Simulation summary

Formula, Space group, Theory, Result
sodium iron oxide Na3FeO3, No. 9, r²SCAN+U, ferroelectric switching barrier (upper bound) 22.7 meV/atom; upper limit on the depth of the polar energy well 15.0 meV/atom; intrinsic coercive field Ec (upper bound) 78.5 MV/cm; total-energy difference E(nonpolar reference) − E(polar) 20.4 meV/atom
HgSO4, Pmn21, r²SCAN, ferroelectric switching barrier (upper bound) 67.3 meV/atom; upper limit on the depth of the polar energy well 67.3 meV/atom; total-energy difference E(nonpolar reference) − E(polar) 67.3 meV/atom
BiGeF5, No. 1, r²SCAN, ferroelectric switching barrier (upper bound) 69.4 meV/atom; upper limit on the depth of the polar energy well 33.2 meV/atom; intrinsic coercive field Ec (upper bound) 73.0 MV/cm; total-energy difference E(nonpolar reference) − E(polar) 33.2 meV/atom
gallium tin sulfide Ga2Sn2S5, No. 33, r²SCAN, ferroelectric switching barrier (upper bound) 140 meV/atom; upper limit on the depth of the polar energy well 52.4 meV/atom; intrinsic coercive field Ec (upper bound) 180 MV/cm; total-energy difference E(nonpolar reference) − E(polar) 140 meV/atom
LiGa(NH2)4, No. 4, r²SCAN+rVV10, ferroelectric switching barrier (upper bound) 442 meV/atom; upper limit on the depth of the polar energy well 8.5 meV/atom; total-energy difference E(nonpolar reference) − E(polar) 8.5 meV/atom